Within r2SCAN + SOC, mobile electrons in SnPtTe (space group No. 29) (remark: The undoped crystal's own electrons and holes change the coefficient by 10 μV/K or more up to 10¹⁹ per cm³ at 300 K, up to 10²⁰ at 600 K and up to 10²⁰ at 900 K, and the second set's often at heavier doping and lower temperature too. Those values, of which some even have their sign reversed, hang on the gap, and on giving electrons and holes the same relaxation time. r2SCAN usually makes a gap too narrow. HSE06 gives these bands a gap of 0.17 eV) is found to have a thermopower S with 1e+18 carriers/cm³ at 600 K of 81 uV/K, a thermopower S with 1e+19 carriers/cm³ at 600 K of 44 uV/K, a thermopower S with 1e+20 carriers/cm³ at 600 K of -130 uV/K and a thermopower S with 1e+21 carriers/cm³ at 600 K of -68 uV/K.

Within r2SCAN + SOC, holes in normal spinel Mg2SnO4 (space group Fd-3m) is found to have a thermopower S with 1e+18 carriers/cm³ at 600 K of 823 uV/K, a thermopower S with 1e+19 carriers/cm³ at 600 K of 625 uV/K, a thermopower S with 1e+20 carriers/cm³ at 600 K of 427 uV/K and a thermopower S with 1e+21 carriers/cm³ at 600 K of 232 uV/K.